First-principles data

| crystal | symmetry | method | result |
|---|---|---|---|
| CoPt3Se8 | R-3m | r2SCAN+rVV10 | energy above the ground-state hull 40 meV atom⁻¹; energy of cohesion 4.13 eV atom⁻¹; N(E$_F$) 0.29 per eV per atom; unrenormalized Sommerfeld coefficient γ$_0$ 8.3 mJ/(mol K²); mass density 8.29 g/cm^3; heat of formation with spin-orbit effects included -0.380 eV atom⁻¹ |
| Zr$_3$Co$_2$Zn | P4/mmm | DFT (r2SCAN) | energy above the ground-state hull 10 meV atom⁻¹; energy of cohesion 4.98 eV atom⁻¹; N(E$_F$) 0.43 per eV per atom; unrenormalized Sommerfeld coefficient γ$_0$ 6.06 mJ/(mol K²); mass density 7.37 g/cm^3 |
| Ca$_2$Ni$_3$RhSn$_4$ | P$\bar{4}$m2 | DFT (r2SCAN) | energy above the ground-state hull 37 meV atom⁻¹; energy of cohesion 4.12 eV atom⁻¹; N(E$_F$) 0.48 per eV per atom; unrenormalized Sommerfeld coefficient γ$_0$ 11.4 mJ/(mol K²); mass density 6.93 g/cm^3; heat of formation with spin-orbit effects included -0.456 eV atom⁻¹ |
| La$_2$Zn$_3$Ga | Fmmm | DFT (r2SCAN) | energy above the ground-state hull 26 meV atom⁻¹; energy of cohesion 3.01 eV atom⁻¹; N(E$_F$) 0.67 per eV per atom; unrenormalized Sommerfeld coefficient γ$_0$ 9.54 mJ/(mol K²); mass density 6.46 g/cm^3 |
| Pd$_3$PtAu$_2$ | Cmmm | DFT (r2SCAN) | energy above the ground-state hull 44 meV atom⁻¹; energy of cohesion 4.18 eV atom⁻¹; N(E$_F$) 1.03 per eV per atom; unrenormalized Sommerfeld coefficient γ$_0$ 14.58 mJ/(mol K²); mass density 15.91 g/cm^3; heat of formation with spin-orbit effects included -0.056 eV atom⁻¹ |
| BaMg2IrZn | P4/mmm | DFT (r2SCAN) | energy above the ground-state hull 43 meV atom⁻¹; energy of cohesion 3.10 eV atom⁻¹; N(E$_F$) 0.52 per eV per atom; unrenormalized Sommerfeld coefficient γ$_0$ 6.15 mJ/(mol K²); mass density 5.79 g/cm^3; heat of formation with spin-orbit effects included -0.283 eV atom⁻¹ |
| Ni14PtCu | Amm2 | DFT (r2SCAN) | energy above the ground-state hull 39 meV atom⁻¹; energy of cohesion 4.66 eV atom⁻¹; N(E$_F$) 1.07 per eV per atom; unrenormalized Sommerfeld coefficient γ$_0$ 40.5 mJ/(mol K²); mass density 10.21 g/cm^3; heat of formation with spin-orbit effects included 0.011 eV atom⁻¹ |
| Ti$_2$PtCu | I4/mmm | DFT (r2SCAN) | energy above the ground-state hull 74 meV atom⁻¹; energy of cohesion 5.27 eV atom⁻¹; N(E$_F$) 0.88 per eV per atom; unrenormalized Sommerfeld coefficient γ$_0$ 8.32 mJ/(mol K²); mass density 9.94 g/cm^3; heat of formation with spin-orbit effects included -0.538 eV atom⁻¹ |